Compound, Symmetry, System, Functional, Remark, Temperature of complete disorder from a cluster expansion fitted to a machine-learned potential [K]
BaIrSn2Ge, I4mm, pair: Ge Sn, "PET-MAD, in a cluster expansion on structures that the potential relaxed and DFT didn't", or higher, 4000